When triclinic C11H10N2O3S (P-1) is calculated with r2SCAN+rVV10 shifted to the HSE06 gap, the calculated optical absorption onset relative to Eg is 0.04 eV, the direct absorption onset at α = 10 μm⁻¹ is 2.83 eV and the ideal PCE at 0.5 μm absorber thickness (direct transitions only) is 20.2 %.
We ran r²SCAN on orthorhombic Zr3SiC (Cmcm) and found that its ħω_ph at 50% of cumulative ρ(77 K) is 19 meV.
When orthorhombic NiPtAgCuAl4 (Pmm2) is calculated with vdW-DF3-opt2, the DOS near EF (about ±0.4 eV) is 0.309 states/eV per atom.
When triclinic Lu4Sc2IrO12 (P1) is calculated with r2SCAN+rVV10 (remark: doubtful: it includes the strain energy of another functional's geometry), the enthalpy of formation is -3.28 eV atom⁻¹.
We ran HSE on Se_(Ge,Si) at the CoSi2(001)/Si0.5Ge0.5(001) interface (impurity sheet density 1.62×10¹⁴ cm⁻²) (remark: a lone dopant may differ; an idealized interface; the same calculation in r2SCAN failed its lab check) and found that its n-type SBH is 0.64 eV and its hole Schottky barrier height is 0.29 eV.
When recoil-free γ-ray resonance absorption by antimony-121 in monoclinic KSbS2 (P2/c) is calculated with r2SCAN+rVV10, the isomer shift at Sb nuclei (InSb standard) is -4.11 mm/s, the nuclear quadrupole coupling constant of antimony is 11.68 mm/s, the zz component of the Sb electric-field-gradient tensor in its principal axis system is -26.7 ×10²¹ V/m² and the EFG asymmetry parameter η at the Sb site is 0.72.
We ran DD-r2SCANH with spin-orbit coupling on rhombohedral HgHfF6 (R-3) and found that its excess of the smallest direct bandgap over the fundamental bandgap at the DD-r2SCANH level is 0.62 eV.
We ran r2SCAN with HSE06 band edges on Sr3Sn/amorphous SiO2 (remark: a learned potential made the glass; doubtful) and found that its φBp is 6.452 eV.
We ran GGA-PBEsol on tetragonal HfTiNbCu (P4mm) and found that its enthalpy of formation is -0.03 eV atom⁻¹.
We ran r²SCAN on orthorhombic SrLaCuSi3 (Fmmm) and found that its partial DOS of Sr 4d states at EF per eV and Sr atom is 0.37, its partial DOS of La 5d states at EF per eV and La atom is 1.09, its partial DOS of La 4f states at EF per eV and La atom is 0.055, its partial DOS of Cu 3d states at EF per eV and Cu atom is 0.10 and its partial DOS of Si 3p states at EF per eV and Si atom is 0.20.
We ran HSE06 with spin-orbit coupling on BeInGaSnAs4 (I-4) and found that its conduction-band density of states mass md* on the n-type side is 0.26 m_e and its calculated difference between the lowest direct and fundamental band gaps (E_dir − Eg) is 0.00 eV.
When rhombohedral B5P2AsSb2 (R3m) (ordering with R3m symmetry, 12% of pairs unlike) is calculated with HSE, the enthalpy of formation is 0.04 eV atom⁻¹.
When a strontium atom occupying a silver lattice site in triclinic Ag3Cu3P2S8 (P1) (Wyckoff site 1a, (x, y, z) = (0, 0, 0), atomic chemical potentials minimizing the defect formation energy) is calculated with r2SCAN with HSE06 band edges (remark: further charges may be stable), the midgap formation energy is 1.72 eV.
When monoclinic Sr6Pd3Ag (P2_1/m) is calculated with r²SCAN, the plasma frequency ωp is 1.75 eV, the root-mean-square Fermi velocity is 2.98 ×10⁵ m/s, the figure of merit ρ0λ is 51.7 ×10⁻¹⁶ Ω m², the plasma frequency along the direction where it is lowest is 1.45 eV, the ωp,max is 1.90 eV and the resistivity scaling figure of merit ρλ for the best axis is 44.4 ×10⁻¹⁶ Ω m².
We ran AM05 on tetragonal Ti5TaSb2 (P-4m2) and found that its DOS near EF (about ±0.4 eV) is 1.389 states/eV per atom.
We ran r2SCAN+rVV10 on monoclinic C14H20Br2O2 (P2_1/c) and found that its energy above the convex hull is 157 meV per atom, its atomisation energy per atom is 4.48 eV atom⁻¹ and its ρ_calc is 1.77 g/cm^3.